r2SCAN meta-GGA predicts that the vanadium manganese carbide V3Mn2C4 in P-3m1 has a bulk modulus K of 244 GPa.

r2SCAN meta-GGA gives LaRhPF in P4/nmm a bulk modulus K of 132 GPa.

r2SCAN meta-GGA gives YNiGa5 in P4/mmm a bulk modulus K of 89 GPa.

r2SCAN meta-GGA predicts that intermetallic Ca3Mg in P4/mmm has a bulk modulus K of 21 GPa.

r2SCAN meta-GGA predicts that the strontium gold sulfide SrAu2S2 in I4_1/amd has a bulk modulus K of 42 GPa.

r2SCAN meta-GGA gives intermetallic ZrAgZn2 in P4/mmm a bulk modulus K of 108 GPa.

r²SCAN+rVV10 gives Nb3VO6(SO4)4 in P-1 a bulk modulus K of 35 GPa.

r2SCAN meta-GGA predicts that intermetallic Sc4Pd2Ag in R-3m has a bulk modulus K of 89 GPa.